When LiNb3Rh4Bi4 (space group I-42m) is calculated with r2SCAN+SOC, the valence spin splitting is 50 meV, the valence spin splitting coefficient α is 0.53 eV Å, the conduction spin splitting is 0.00 meV and the conduction spin splitting coefficient α is 0.05 eV Å. When Zn2Pt3O8 (space group C2/m) is calculated with r2SCAN+SOC, the valence spin splitting is 0.00 meV, the valence spin splitting coefficient α is 0.00 eV Å, the conduction spin splitting is 0.00 meV and the conduction spin splitting coefficient α is 0.00 eV Å. When Rb2CaZrSe4 (space group P2/m) is calculated with r2SCAN+SOC, the valence spin splitting is 0.00 meV, the valence spin splitting coefficient α is 0.00 eV Å, the conduction spin splitting is 0.00 meV and the conduction spin splitting coefficient α is 0.00 eV Å. We ran r2SCAN+SOC on WMo2S6 (space group P3m1) and found that its valence spin splitting is 0.00 meV and its conduction spin splitting is 3 meV.